Calculated properties

We ran r2SCAN+rVV10 on an indium monoselenide/CdPSe<sub>3</sub> van der Waals heterostructure and found that its binding energy is 11.89 meV/Å², its spacing is 3.523 Å and its interface dipole is 0.041 eV.